Simulation summary

PET-OMAD-S (machine-learned potential) predicts that RbTlGe2Cl6 in R3, no. 146 has a unit cell volume (hexagonal axes, 30 atoms) of 861.1 Å³ and a volume per atom of 28.70 Å³.
PBEsol predicts that Nb2Ag intermetallic in P4/nmm, no. 129 has a cell volume V of 103.8 Å³, a number of formula units Z of 2 and a volume per atom of 17.31 Å³.
r2SCAN+rVV10 gives AgAlI4 (silver aluminum iodide) in Cmcm, no. 63 a conventional cell volume (24 atoms) of 869.5 Å³.
CHGNet 0.3.0 (machine-learned potential) gives rhombohedral LaAlO3 in R-3c, no. 167 a volume of the unit cell (hexagonal axes) of 334.3 Å³ and a number of atoms in the cell of 30.
PET-OMat-S (machine-learned potential) predicts that Re3Mn3Pt2 in P-6m2 has a volume of the conventional unit cell of 108.7 Å³, a number of formula units Z of 1 and a volume per atom of 13.59 Å³.
r2SCAN gives Pr12Ni6Tl intermetallic in Im-3, no. 204 a volume of the unit cell (38 atoms) of 1039 Å³.
r2SCAN gives NaLi2PdAu2 intermetallic in P4/mmm, no. 123 a cell volume V of 94.02 Å³, a number of formula units Z of 1 and a volume per atom of 15.67 Å³.
r2SCAN+rVV10 gives Ruddlesden-Popper Ba2SnO4 in I4/mmm, no. 139 a unit-cell volume of 227.5 Å³, a number of atoms in the cell of 14 and a volume per atom of 16.25 Å³.
RPBE predicts that SeCl4 in C2/c (remark: it relaxed far from the starting structure) has a unit cell volume of 3377 Å³ and a number of formula units Z of 16.
r2SCAN+rVV10 gives C8H7NO4S in P-1 a volume of the conventional unit cell of 411.2 Å³ and a number of formula units Z of 2.
r2SCAN+rVV10 gives TaC2O6 in Imma, no. 74 a volume of the conventional unit cell (72 atoms) of 928.1 Å³.
r2SCAN+U gives GdCdAlTiO6 in P21, no. 4 a volume of the unit cell of 214.4 Å³ and a number of formula units Z of 2.
r2SCAN+rVV10 predicts that Ra3AsI3 in I4132 has a unit cell volume (Z = 8) of 2781 Å³ and a volume per atom of 49.66 Å³.
SOGGA11 gives TiAgPtAl intermetallic in I-4m2, no. 119 a unit cell volume of 128.4 Å³, a number of atoms in the cell of 8 and a volume per atom of 16.05 Å³.
PET-OMAD-S (machine-learned potential) gives CaYS2 (calcium yttrium sulfide) in P63/mmc, no. 194 a unit cell volume of 169.4 Å³ and a number of atoms in the cell of 8.
r2SCAN gives ordered Hg0.5Mg0.5Se in P63mc, no. 186 a unit-cell volume of 223.3 Å³, a number of atoms in the cell of 8 and a volume per atom of 27.91 Å³.
PET-OMat-S (machine-learned potential) predicts that α-MnTe (remark: doubtful: it relaxed to a cell whose proportions differ from the given one's by over 8%) has a unit cell volume (Z = 2) of 93.03 Å³.
r2SCAN+rVV10 gives Sr4Sb2O in I4mm a unit cell volume (14 atoms) of 423.5 Å³.
PBE+U predicts that RbMnAlF6 (rubidium manganese aluminum fluoride) in Imma, no. 74 has a volume of the conventional unit cell of 554.8 Å³ and a number of atoms in the cell of 36.
r2SCAN gives Al4W2Mo3 intermetallic in P-3m1, no. 164 a cell volume V (Z = 1) of 137.3 Å³ and a volume per atom of 15.26 Å³.
r2SCAN+rVV10 gives Y2CuSi (yttrium copper silicide) in Amm2, no. 38 a unit cell volume of 175.8 Å³, a number of formula units Z of 2 and a volume per atom of 21.97 Å³.
r2SCAN gives Na2Cu2SnS4 (sodium copper tin sulfide) in C2/m, no. 12 a unit cell volume of 346.5 Å³ and a number of atoms in the cell of 18.
SevenNet-0 (machine-learned potential) gives BaO (barium oxide) in F-43m, no. 216 a unit cell volume (Z = 4) of 224.3 Å³ and a volume per atom of 28.04 Å³.
PET-MAD-S 1.6 (machine-learned potential) gives LiCu4PBi2 in P4/mmm a volume of the conventional unit cell (8 atoms) of 168.6 Å³.